First-principles data

Compound & Symmetry & System & Theory & Remark & Result \\
\hline
C18H10Br2N2O2S & C2/c & - & HSE & - & computed band gap 3.2 eV \\
SrCu$_2$Ga$_8$(102) & I4/mmm, #139 & - & r²SCAN & - & surface energy 0.9 J/m² \\
ScMg3Cu4 & P4/mmm & - & r²SCAN & - & absorption of a small sphere in water (400 to 700 nm) 22 μm²/μm³; absorption of a small sphere in water (700 to 1350 nm) 3.8 μm²/μm³ \\
Y$_3$Cu$_4$In$_7$ & C2/m, #12 & - & r²SCAN & - & electrons per atom (filled shells, In 5p) 2.4; band centre from the Fermi level (filled shells, In 5p) -2.96 eV \\
Sc$_3$PtAu$_2$ & P4/mmm, #123 & - & HSE & without LO-TO splitting & highest zone-center phonon frequency 285 cm⁻¹ \\
ThHfZrN$_4$ & Cmc2$_1$, #36 & - & r²SCAN & - & net magnetic moment 0.0 μB per atom \\
amorphous boron silicon germanium oxide (B$_{0.39}$Si$_{0.37}$Ge$_{0.24}$O$_{1.805}$) & - & - & r2SCAN with HSE06's shift & a learned potential made the glass & refractive index at 633 nm 1.512 \\
Ba$_2$Mg(BO$_3$)$_2$ & R$\bar{3}$m, #166 & La-on-Ba substitution & r2SCAN with HSE06 band edges & - & unpaired electrons (charge +1) 0.00; unpaired electrons (charge 0) 1; unpaired electrons (charge -1) 0.00 \\